Formula & Functional & Remark & Result \\
\hline
Sn (100)/Sr-ended SrHfO$_3$ (010) (orthorhombic perovskite structure) interface & r²SCAN+rVV10 & this method failed a lab check: a work of adhesion's change between two substrates & work of separation 0.61 J/m²; work of adhesion (at most twice the metal's surface energy) 0.61 J/m²; contact angle 88 degrees \\
R3m InSe(0001) on P63/mmc BaAgP(0001) & r²SCAN+rVV10 & - & work of separation 0.48 J/m²; shortest distance across 3.21 Å; interface dipole 2.41 eV \\
W (110)/LiNbO$_3$ (11$\bar{2}$0) (lithium niobate structure) interface & r²SCAN+rVV10 & this method failed a lab check: a work of adhesion's change between two substrates & work of separation 2.08 J/m²; work of adhesion (at most twice the metal's surface energy) 2.08 J/m²; contact angle 118 degrees \\
AgAlS$_2$ (110) on HfS$_2$ (0001) & r²SCAN+rVV10 & - & work of separation 0.21 J/m²; shortest distance across 3.34 Å; interface dipole 0.00 eV \\
ScPt$_3$ (111) on Au (111) & r²SCAN+rVV10 & - & work of separation 3.31 J/m²; shortest distance across 2.83 Å; contact potential -0.366 eV \\
WN (10$\bar{1}$2) on Cu$_3$Sn (001) & r²SCAN+rVV10 & - & work of separation 3.27 J/m²; shortest distance across 2.47 Å; contact potential -0.19 eV \\
1T'-MoTe$_2$ (001) on SrS (100) & r²SCAN+rVV10 & this method failed a lab check: work of separation & work of separation 0.335 J/m² \\
LiO (0001) on AgAlSe$_2$ (103) & r²SCAN+rVV10 & - & work of separation 0.581 J/m²; shortest distance across 2.14 Å; interface dipole -2.63 eV \\
InN (11$\bar{2}$0) on RbMnF$_3$ (100) & r²SCAN+rVV10 & - & work of separation 1.63 J/m²; shortest distance across 2.05 Å; interface dipole 0.74 eV \\
MoO$_3$ (100) on hexagonal GaN (11$\bar{2}$0) & r²SCAN+rVV10 & - & work of separation 0.95 J/m²; shortest distance across 1.96 Å; interface dipole 1.02 eV \\
Rh(001) on Ca-ended CaZrO3(010) (orthorhombic perovskite structure) & r²SCAN+rVV10 & this method failed a lab check: a work of adhesion's change between two substrates & work of separation 1.38 J/m²; work of adhesion (at most twice the metal's surface energy) 1.38 J/m²; contact angle 124 degrees \\
FePt (101) on YRh$_2$ (111) & r²SCAN+rVV10 & - & work of separation 3.59 J/m²; shortest distance across 2.63 Å; contact potential 1.29 eV \\
ScN (100) on MgBr$_2$ (0001) & r²SCAN+rVV10 & - & work of separation 0.312 J/m²; shortest distance across 3.17 Å; interface dipole 0.551 eV \\
Ba$_3$TiS$_5$ (001) on RbMnF$_3$ (100) & r²SCAN+rVV10 & - & work of separation 0.73 J/m²; shortest distance across 2.28 Å; interface dipole 0.30 eV \\
F-43m ZrCoBi(110) on Cc Cu2SnS3(010) & r²SCAN+rVV10 & - & work of separation 2.00 J/m²; shortest distance across 2.28 Å; interface dipole -1.12 eV \\
Te (10$\bar{1}$0) on La$_2$O$_2$Se (0001) & r²SCAN+rVV10 & - & work of separation 0.384 J/m²; shortest distance across 2.51 Å; interface dipole 0.356 eV \\
F-43m BAs(110) on Imma Zn2SnO4(010) [spinel (110)] & r²SCAN+rVV10 & - & work of separation 2.57 J/m²; shortest distance across 1.39 Å; interface dipole 0.774 eV \\
CdCl$_2$ (0001) on GeSe (100) & r²SCAN+rVV10 & - & work of separation 0.23 J/m²; shortest distance across 3.39 Å; interface dipole -0.07 eV \\
Pm-3m LaSn3(110) on P21/c As2Se3(010) & r²SCAN+rVV10 & this method failed a lab check: work of separation & work of separation 0.88 J/m² \\
La$_2$O$_2$S (01$\bar{1}$1) on MgTe (11$\bar{2}$0) & r²SCAN+rVV10 & - & work of separation 0.550 J/m²; shortest distance across 1.95 Å; interface dipole -1.46 eV \\
Sb (0001) on KBrO$_3$ (11$\bar{2}$0) & r²SCAN+rVV10 & this method failed a lab check: work of separation & work of separation 0.23 J/m² \\
NaBr (100) on Bi$_2$Al$_4$O$_9$ (100), lattice match 2 & r²SCAN+rVV10 & - & work of separation 0.119 J/m²; shortest distance across 3.30 Å; interface dipole -0.270 eV \\
ThOTe (001) on monoclinic Ga$_2$O$_3$ (100) & r²SCAN+rVV10 & - & work of separation 0.343 J/m²; shortest distance across 3.19 Å; interface dipole -0.384 eV \\
Cs$_2$PtC$_2$ (10$\bar{1}$0) on NaLuS$_2$ (10$\bar{1}$1) & r²SCAN+rVV10 & - & work of separation 0.47 J/m²; shortest distance across 2.42 Å; interface dipole -1.06 eV \\